Calculated properties

1. CaHfZr2N4 [Imma, orthorhombic]: HSE06 calculated bandgap energy 0.00 eV
2. TlCo2O4 [P2/m]: HSE06 calculated bandgap energy 1.18 eV
3. LaIrIn4 [Pmma], (001) surface, 7.4 Å film: SOGGA calculated bandgap energy 0.00 eV
4. CsVCl3 [P63/mmc, hexagonal], +0.5% (0001) biaxial strain: M06-SX (remark: doubtful: the run may have ended in a false, metastable or unconverged electronic or spin state) calculated bandgap energy 0.00 eV
5. CaLuCuS3 [Cmcm, orthorhombic]: r2SCAN calculated bandgap energy 1.58 eV
6. Sr2Ge3O8 [C2/m]: r2SCANh calculated bandgap energy 4.49 eV
7. SnGeSi4 [P3m1, trigonal]: HSE06 calculated bandgap energy 0.69 eV
8. BaPdO2 [Cmcm, orthorhombic]: HSE06 calculated bandgap energy 2.41 eV
9. CaHf15O31 [P1]: HSE06 calculated bandgap energy 4.90 eV
10. Ag2TeO4 [Pbam]: HSE06 calculated bandgap energy 0.92 eV
11. Sn4SSe2Te [C2/m, monoclinic]: r2SCAN0 calculated bandgap energy 0.22 eV
12. La2Si2O7 [C2/m, monoclinic]: HSE06 calculated bandgap energy 6.22 eV